non-crystalline (ZnO)0.491(SnO2)0.282(Al2O3)0.129(In2O3)0.098
functional: r2SCAN+rVV10
remark: a learned potential made the glass
harmonic vibrational heat capacity per unit mass at 500 K: 0.536 J g⁻¹ K⁻¹
harmonic vibrational heat capacity per unit mass at 600 K: 0.554 J g⁻¹ K⁻¹

non-crystalline In18Ge28Se54 (at.%)
functional: r2SCAN+rVV10
remark: a learned potential made the glass
harmonic vibrational heat capacity per unit mass at 100 K: 0.216 J g⁻¹ K⁻¹
harmonic vibrational heat capacity per unit mass at 150 K: 0.254 J g⁻¹ K⁻¹
harmonic vibrational heat capacity per unit mass at 200 K: 0.272 J g⁻¹ K⁻¹
harmonic vibrational heat capacity per unit mass at 250 K: 0.280 J g⁻¹ K⁻¹
harmonic vibrational heat capacity per unit mass at 300 K: 0.286 J g⁻¹ K⁻¹
harmonic vibrational heat capacity per unit mass at 400 K: 0.291 J g⁻¹ K⁻¹

non-crystalline (SiO2)0.63(CaO)0.14(ZnO)0.12(ZrO2)0.11
functional: r2SCAN+rVV10
remark: a learned potential made the glass
harmonic vibrational heat capacity per unit mass at 100 K: 0.256 J g⁻¹ K⁻¹
harmonic vibrational heat capacity per unit mass at 150 K: 0.387 J g⁻¹ K⁻¹
harmonic vibrational heat capacity per unit mass at 200 K: 0.492 J g⁻¹ K⁻¹
harmonic vibrational heat capacity per unit mass at 250 K: 0.577 J g⁻¹ K⁻¹
harmonic vibrational heat capacity per unit mass at 300 K: 0.646 J g⁻¹ K⁻¹
harmonic vibrational heat capacity per unit mass at 400 K: 0.747 J g⁻¹ K⁻¹

non-crystalline Si0.53Mg0.39B0.08O1.241N0.219
functional: r2SCAN+rVV10
remark: a learned potential made the glass
harmonic vibrational heat capacity per unit mass at 500 K: 1.02 J g⁻¹ K⁻¹
harmonic vibrational heat capacity per unit mass at 600 K: 1.09 J g⁻¹ K⁻¹

a-Co77B12P11 (at.%)
functional: DFT (r2SCAN)
remark: a learned potential made the glass
harmonic vibrational heat capacity per unit mass at 100 K: 0.229 J g⁻¹ K⁻¹
harmonic vibrational heat capacity per unit mass at 150 K: 0.323 J g⁻¹ K⁻¹
harmonic vibrational heat capacity per unit mass at 200 K: 0.378 J g⁻¹ K⁻¹
harmonic vibrational heat capacity per unit mass at 250 K: 0.412 J g⁻¹ K⁻¹
harmonic vibrational heat capacity per unit mass at 300 K: 0.434 J g⁻¹ K⁻¹
harmonic vibrational heat capacity per unit mass at 400 K: 0.459 J g⁻¹ K⁻¹

non-crystalline 24.7Li2O·75.3B2O3
functional: r2SCAN+rVV10
remark: a learned potential made the glass
harmonic vibrational heat capacity per unit mass at 100 K: 0.341 J g⁻¹ K⁻¹
harmonic vibrational heat capacity per unit mass at 150 K: 0.535 J g⁻¹ K⁻¹
harmonic vibrational heat capacity per unit mass at 200 K: 0.711 J g⁻¹ K⁻¹
harmonic vibrational heat capacity per unit mass at 250 K: 0.866 J g⁻¹ K⁻¹
harmonic vibrational heat capacity per unit mass at 300 K: 1.00 J g⁻¹ K⁻¹
harmonic vibrational heat capacity per unit mass at 400 K: 1.21 J g⁻¹ K⁻¹

non-crystalline Si0.7Ba0.2Y0.1O1.361N0.259
functional: r2SCAN+rVV10
remark: a learned potential made the glass
harmonic vibrational heat capacity per unit mass at 500 K: 0.656 J g⁻¹ K⁻¹
harmonic vibrational heat capacity per unit mass at 600 K: 0.693 J g⁻¹ K⁻¹

non-crystalline (HfO2)0.705(TiO2)0.242(Nb2O5)0.053
functional: r2SCAN+rVV10
remark: a learned potential made the glass
harmonic vibrational heat capacity per unit mass at 500 K: 0.391 J g⁻¹ K⁻¹
harmonic vibrational heat capacity per unit mass at 600 K: 0.404 J g⁻¹ K⁻¹

non-crystalline (TiO2)0.958(La2O3)0.042
functional: r2SCAN+rVV10
remark: a learned potential made the glass
harmonic vibrational heat capacity per unit mass at 500 K: 0.753 J g⁻¹ K⁻¹
harmonic vibrational heat capacity per unit mass at 600 K: 0.781 J g⁻¹ K⁻¹

non-crystalline (SnO2)0.571(Ga2O3)0.257(Al2O3)0.171
functional: r2SCAN+rVV10
remark: a learned potential made the glass
harmonic vibrational heat capacity per unit mass at 100 K: 0.175 J g⁻¹ K⁻¹
harmonic vibrational heat capacity per unit mass at 150 K: 0.272 J g⁻¹ K⁻¹
harmonic vibrational heat capacity per unit mass at 200 K: 0.351 J g⁻¹ K⁻¹
harmonic vibrational heat capacity per unit mass at 250 K: 0.412 J g⁻¹ K⁻¹
harmonic vibrational heat capacity per unit mass at 300 K: 0.458 J g⁻¹ K⁻¹
harmonic vibrational heat capacity per unit mass at 400 K: 0.519 J g⁻¹ K⁻¹

non-crystalline (PbO)0.556(Bi2O3)0.111(BaO)0.111(TeO2)0.222
functional: r2SCAN+rVV10
remark: a learned potential made the glass
harmonic vibrational heat capacity per unit mass at 500 K: 0.261 J g⁻¹ K⁻¹
harmonic vibrational heat capacity per unit mass at 600 K: 0.266 J g⁻¹ K⁻¹

non-crystalline As19Te8S73 (at.%)
functional: r2SCAN+rVV10
remark: a learned potential made the glass
harmonic vibrational heat capacity per unit mass at 100 K: 0.294 J g⁻¹ K⁻¹
harmonic vibrational heat capacity per unit mass at 150 K: 0.372 J g⁻¹ K⁻¹
harmonic vibrational heat capacity per unit mass at 200 K: 0.420 J g⁻¹ K⁻¹
harmonic vibrational heat capacity per unit mass at 250 K: 0.449 J g⁻¹ K⁻¹
harmonic vibrational heat capacity per unit mass at 300 K: 0.468 J g⁻¹ K⁻¹
harmonic vibrational heat capacity per unit mass at 400 K: 0.490 J g⁻¹ K⁻¹